| crystal | space group | functional | remark | RPBE activation energy for CO$_2$* dissociation [eV] | dissociative adsorption barrier of gas-phase CO$_2$ (RPBE) [eV] | E$_{ads}$(dissociated CO$_2$, adjacent fragments, RPBE) [eV] | CO$_2$ dissociation TS energy (RPBE) [eV] |
|---|---|---|---|---|---|---|---|
| CrNb$_4$S$_8$ (0001) surface | P6$_3$/mmc, hexagonal | RPBE | on (0001), next to Cr | 0.82 | 0.531 | -0.10 | 0.53 |